Simulation summary

Formula & Symmetry & Method & Remark & Total moment μ_tot [μB per formula unit] \\
\hline
NiCs3F6 & #2 & PBE+U & another spin order may be lower & 3.0 \\
Na4Sr2O9P2 & #87 & r2SCAN & - & 0.00 \\